First-principles data

| formula | symmetry | system | method | (0/1+) level relative to the valence band maximum [eV] | (0/1+) level's depth below the conduction band minimum [eV] |
|---|---|---|---|---|---|
| Y₄GeTe₄ | C2/m, #12 | F atom occupying a Te lattice site, 4i position, fractional coordinates 0.4, 0, 0.6 | HSE06 | 0.17 | 0.00 |